With DFT-PBEsol, we obtain for Cr<sub>3</sub>NiP<sub>4</sub> [Cc] a volume of 11.8 Å³ per atom.